Computed values

Nb₂Co₂Al [Immm]; DFT (PBEsol); unit-cell volume (10 atoms) 140.3 Å³; volume per atom 14.03 Å³
RbAgSi₂ [P4/mmm]; DFT (PBEsol); unit-cell volume (4 atoms) 179.7 Å³; volume per atom 44.93 Å³
Ta₆C₅ [C2/m]; DFT (PBEsol); unit-cell volume (22 atoms) 259.5 Å³
rhombohedral perovskite BiAlO₃; r2SCAN+rVV10; unit-cell volume (hexagonal axes, 30 atoms) 329.4 Å³
Re₃Ru [Imm2]; DFT (r2SCAN); unit-cell volume 114.9 Å³; number of atoms in the cell 8
Na₂Li₆Ir₆As₇ [P-6]; r2SCAN+rVV10; unit-cell volume 328.0 Å³; number of formula units Z 1; volume per atom 15.62 Å³
NaAuTe [P6₃/mmc]; DFT (PBE); unit-cell volume 166.8 Å³; number of formula units Z 2
SrHfCoAs₂ [I-4m2]; DFT (PBEsol); unit-cell volume (Z = 2) 206.4 Å³
Rb2V2Al2O7 [P1]; PBE+U; unit-cell volume (Z = 1) 258.8 Å³
GaBAs₂ [P-4m2]; revPBE; unit-cell volume 75.73 Å³; number of formula units Z 1
hexagonal disilver oxide [P-3m1]; MACE-MPA-0 (machine-learned potential); unit-cell volume (Z = 1) 43.51 Å³
wurtzite zinc telluride [P6₃mc]; DFT (LDA); unit-cell volume 108.3 Å³; number of formula units Z 2
Li₂NiCu₉ [P-3m1]; GAM; unit-cell volume (Z = 1) 151.3 Å³
RuInO₄ [P2₁/c]; DFT (PBEsol) (remark: doubtful); unit-cell volume 138.8 Å³; number of atoms in the cell 12; volume per atom 11.57 Å³
SrCd₄ [I4/mmm]; r2SCAN+rVV10; unit-cell volume 260.7 Å³; number of atoms in the cell 10
Zr₃Sn [P6₃/mmc]; DFT (PBEsol); unit-cell volume 171.9 Å³; number of atoms in the cell 8; volume per atom 21.49 Å³
Sc₃NiPtCu₃ [P-62c]; DFT (PBEsol); unit-cell volume (Z = 2) 256.5 Å³; volume per atom 16.03 Å³
MgCo2BiO6 [R3]; DFT (PBEsol); unit-cell volume (hexagonal axes) 300.7 Å³; number of formula units Z 3; volume per atom 10.02 Å³
TiPtSi [P6₃mc]; r2SCAN-L; unit-cell volume (6 atoms) 92.80 Å³
Fe₅Ir₄ [I4/mmm]; r2SCAN+rVV10 (remark: not the ground state); unit-cell volume 235.6 Å³; number of formula units Z 2
Ga5B3N6As2 [P3m1]; hybrid DFT (HSE06); unit-cell volume (Z = 1) 188.2 Å³
Ge3Hf3N8 [Pm]; PET-OMat-S (machine-learned potential); unit-cell volume (Z = 1) 206.7 Å³; volume per atom 14.77 Å³
ZrAuHg₄ [P6/mmm]; hybrid DFT (HSE06); unit-cell volume (Z = 1) 126.1 Å³
Y₁₆CoW₇O₄₈ [P1]; r2SCAN0; unit-cell volume 918.0 Å³; number of atoms in the cell 72
Cd3Zn2SeTe4 [R3m]; DFT (r2SCAN); unit-cell volume (hexagonal axes) 936.9 Å³; number of formula units Z 3
Sc4Ni6Sn3Ge [Pm]; MACE-MPA-0 (machine-learned potential); unit-cell volume (14 atoms) 231.8 Å³; volume per atom 16.56 Å³
PbZnCl₄ [I4₁/amd]; r2SCAN+rVV10; unit-cell volume 678.5 Å³; number of formula units Z 4
orthorhombic germanium disulphide [Fdd2]; rev-vdW-DF2; unit-cell volume (Z = 24) 1840 Å³
Ti₂Mo₄Co₇ [R3m]; MACE-MPA-0 (machine-learned potential); unit-cell volume (hexagonal axes) 496.8 Å³; number of formula units Z 3
lithium metaantimonate [R-3]; DFT (r2SCAN); unit-cell volume (hexagonal axes, 30 atoms) 339.6 Å³
ordered Ga₀.₂₅In₀.₇₅P₀.₂₅As₀.₇₅ [Cm]; DFT (r2SCAN); unit-cell volume (16 atoms) 420.8 Å³
AgCuRu [P3m1]; DFT (PBEsol); unit-cell volume (3 atoms) 41.54 Å³